DFT-PBEsol run on magnesium indium selenide (MgIn₂Se₄) (space group #111) finished: lowest zone-centre optic mode frequency (negative when imaginary) = 52.15 1/cm, average linear thermal expansion coefficient at 300 K = 7.910 ppm/°C, average Grüneisen parameter at 300 K = 0.538, Cp (300 K) = 166.39 J/(mol K), entropy at 298.15 K = 276.15 J/(mol K)
PBEsol+DMFT run on Ti₄IrAg (space group #123), at 8 GPa finished: γel = 8.250 mJ/(mol K²)
r2SCAN+rVV10 run on amorphous Si69Ge31 oxide (remark: a learned potential made the glass) finished: vibrational entropy at 300 K = 1.88 k_B per atom, vibrational zero-point energy = 97.2 meV/atom
DFT-r2SCAN run on Li₂AgIn (space group #216) finished: energy above hull (E_hull) = 0.0 meV/atom, cohesive energy Ec = 2.42 eV per atom, density of states at the Fermi energy = 0.31 per eV per atom, bare electronic specific heat coefficient γ = 2.88 mJ/(mol K²), theoretical density = 5.61 g/cm³
DFT-r2SCAN run on SrNi₂RuGa₄ (space group #166) finished: energy above hull (E_hull) = 67 meV/atom, cohesive energy Ec = 4.00 eV per atom, density of states at the Fermi energy = 0.47 per eV per atom, bare electronic specific heat coefficient γ = 8.88 mJ/(mol K²), theoretical density = 7.13 g/cm³
PBEsol+DMFT run on dicobalt nitride (Co₂N) (space group #58), +1.6% biaxial strain in the (001) plane finished: γel = 15.369 mJ/(mol K²)
DFT-r2SCAN run on SrSc₄ (space group #139) finished: energy above hull (E_hull) = 170 meV/atom, cohesive energy Ec = 3.41 eV per atom, density of states at the Fermi energy = 0.47 per eV per atom, bare electronic specific heat coefficient γ = 5.55 mJ/(mol K²), theoretical density = 3.00 g/cm³
DFT-r2SCAN run on CaNiZn4 (space group Pmma) finished: energy above hull (E_hull) = 68 meV/atom, cohesive energy Ec = 2.33 eV per atom, density of states at the Fermi energy = 0.45 per eV per atom, bare electronic specific heat coefficient γ = 6.36 mJ/(mol K²), theoretical density = 5.98 g/cm³
a learned potential, harmonic, at constant volume, without any electrons' part, on a structure that the potential relaxed and DFT didn't run on CuTiO3 (space group P-1) finished: MLIP harmonic CV(298 K) = 93.0 J/(mol K)
r2SCAN+rVV10 run on As₄Te₃ (space group #166) finished: energy above hull (E_hull) = 42 meV/atom, cohesive energy Ec = 2.78 eV per atom, density of states at the Fermi energy = 0.05 per eV per atom, bare electronic specific heat coefficient γ = 0.91 mJ/(mol K²), theoretical density = 6.22 g/cm³, formation enthalpy with spin-orbit coupling = 0.040 eV per atom
DFT-r2SCAN run on Y₄GeAs₃ (space group #221) finished: energy above hull (E_hull) = 60 meV/atom, cohesive energy Ec = 5.17 eV per atom, density of states at the Fermi energy = 0.27 per eV per atom, bare electronic specific heat coefficient γ = 5.12 mJ/(mol K²), theoretical density = 5.46 g/cm³
DFT-r2SCAN run on Yb5Ge3 (space group P63/mcm) finished: energy above hull (E_hull) = 17 meV/atom, cohesive energy Ec = 3.49 eV per atom, density of states at the Fermi energy = 2.69 per eV per atom, bare electronic specific heat coefficient γ = 50.64 mJ/(mol K²), theoretical density = 8.71 g/cm³, formation enthalpy with spin-orbit coupling = -0.803 eV per atom
DFT-r2SCAN run on WBe₁₂ (space group #139) finished: energy above hull (E_hull) = 0.0 meV/atom, cohesive energy Ec = 4.23 eV per atom, density of states at the Fermi energy = 0.09 per eV per atom, bare electronic specific heat coefficient γ = 2.9 mJ/(mol K²), theoretical density = 4.47 g/cm³, formation enthalpy with spin-orbit coupling = -0.101 eV per atom
DFT-r2SCAN run on HfTi4In3 (space group P4/mmm) finished: energy above hull (E_hull) = 25 meV/atom, cohesive energy Ec = 4.25 eV per atom, density of states at the Fermi energy = 0.64 per eV per atom, bare electronic specific heat coefficient γ = 12.08 mJ/(mol K²), theoretical density = 7.64 g/cm³, formation enthalpy with spin-orbit coupling = -0.215 eV per atom
first-order quasi-harmonic phonons in HSE06 (with r2SCAN's k-mesh correction) run on La₃ScO₆ (space group #148) finished: B_Reuss at 300 K from HSE06 = 126.2 GPa, linear expansion coefficient α averaged over 300–1000 K with the HSE06 hybrid functional = 8.8 ppm/°C, αL (directional avg., 300 K, HSE06) = 7.8 ppm/°C, Grüneisen γ (300 K, HSE06) = 1.42, specific heat at constant pressure at 300 K calculated with HSE06 = 213 J/(mol K), HSE06-calculated thermal pressure slope αV·KT at 300 K = 3.01 MPa/K
DFT-r2SCAN run on Ti₅AgZn₄ (space group #123) finished: energy above hull (E_hull) = 23 meV/atom, cohesive energy Ec = 3.42 eV per atom, density of states at the Fermi energy = 0.52 per eV per atom, bare electronic specific heat coefficient γ = 12.3 mJ/(mol K²), theoretical density = 6.44 g/cm³